Simulation summary

Crystal; Symmetry; Functional; Minimum optical phonon frequency ω_min at the Γ point (imaginary modes negative) [cm⁻¹]
NbFeNiSi₂; I4̄m2, no. 119; GGA-PBEsol; 149.3
Bi2O2Se; I4/mmm; HSE; 21.18
Cr₂CP₂; R3̄m, no. 166; rVV10; 128.6
In₂PbBi₂; C2/m, no. 12; r²SCAN; 14.75